| crystal | space group | method | DOS at the Fermi level [per eV per atom] |
|---|---|---|---|
| Ni13Ga3Ge6 | P3121 | r2SCAN | 0.42 |
| tetragonal Bi5Ca8S | I-4, No. 82 | r²SCAN+rVV10 | 0.45 |
| orthorhombic In2Pd3Sb | Cmcm, No. 63 | r2SCAN | 0.43 |
| Ba4Pt3Ge | Pmm2 | r2SCAN | 0.41 |
| cubic SnZnCu4 | F-43m, No. 216 | r2SCAN | 0.20 |
| LaY2S4 | Cmcm | r2SCAN | 0.24 |
| orthorhombic RhTi4N2 | Cmcm, No. 63 | r2SCAN | 0.41 |
| Pd2AgBi | P4/mmm | r2SCAN | 0.33 |
| LaRh2In | P63/mmc | r2SCAN | 0.60 |
| monoclinic Al3Rh7 | C2/m, No. 12 | r2SCAN | 0.61 |
| cubic Co3Fe | Fm-3m, No. 225 | r2SCAN | 0.89 |
| Sr2Fe2Si2C | C2/m | r2SCAN | 0.52 |
| Sr2In17 | R-3m | r2SCAN | 0.38 |
| La6Sn2GeTe3 | C2/m | r²SCAN+rVV10 | 0.15 |
| orthorhombic AuPdTa | Imm2, No. 44 | r2SCAN | 0.42 |
| orthorhombic Ir2Rh2FeY2B4 | Fmmm, No. 69 | r2SCAN | 0.17 |